Ni8TmLi3 (space group R3m, rhombohedral)
functional: the RPA on the volume (on r2SCAN's orbitals)
volume by the RPA: 13.13 Å³ per atom